Computed values

Calculations on MnCu3 (Pmmn) with r2SCAN yield a resistivity × MFP, worst axis of 11.0 ×10⁻¹⁶ Ω m² and a spin polarisation of the current of 51 %.
Calculations on Chevrel phase InMo6Se8 (R-3) with r2SCAN yield a resistivity × MFP, worst axis of 45.2 ×10⁻¹⁶ Ω m².
With r2SCAN, we obtain for SrCaAuSi3 (Fmmm) a resistivity × MFP, worst axis of 121 ×10⁻¹⁶ Ω m².
With r2SCAN, we obtain for BaFeNiAs2 (I-4m2) a resistivity × MFP, worst axis of 54.4 ×10⁻¹⁶ Ω m².
Calculations on Mg7In12Sn (R-3) with r2SCAN yield a resistivity × MFP, worst axis of 16.1 ×10⁻¹⁶ Ω m².
With r2SCAN, we obtain for Nb3BAs (Cmcm) a resistivity × MFP, worst axis of 16.6 ×10⁻¹⁶ Ω m².
Calculations on TaNi15Cu4 (P4/mmm) with r2SCAN yield a resistivity × MFP, worst axis of 23.6 ×10⁻¹⁶ Ω m² and a spin polarisation of the current of 29 %.
Calculations on Rh7SnBi2Te2 (C2/m) with r2SCAN yield a resistivity × MFP, worst axis of 89.0 ×10⁻¹⁶ Ω m².
Calculations on BaAu3Sn (P4/nmm) with r2SCAN yield a resistivity × MFP, worst axis of 19.8 ×10⁻¹⁶ Ω m².
With r2SCAN, we obtain for La3PtGe3 (C2/m) a resistivity × MFP, worst axis of 87.8 ×10⁻¹⁶ Ω m² and a spin polarisation of the current of -1 %.
With r2SCAN, we obtain for Pt2InS3 (P-3m1) a resistivity × MFP, worst axis of 42.6 ×10⁻¹⁶ Ω m².
With r2SCAN, we obtain for SrPdCuGa2 (P4/nmm) a resistivity × MFP, worst axis of 23.4 ×10⁻¹⁶ Ω m².
With r2SCAN, we obtain for HfTiAsP (P-6m2) a resistivity × MFP, worst axis of 45.8 ×10⁻¹⁶ Ω m².
With r2SCAN, we obtain for LaScMg4 (Cm) a resistivity × MFP, worst axis of 48.9 ×10⁻¹⁶ Ω m² and a spin polarisation of the current of -11 %.
With r2SCAN, we obtain for CaZn2 (Imma) a resistivity × MFP, worst axis of 17.8 ×10⁻¹⁶ Ω m².
With r2SCAN, we obtain for La3Pd2Ag9 (Immm) a resistivity × MFP, worst axis of 38.2 ×10⁻¹⁶ Ω m².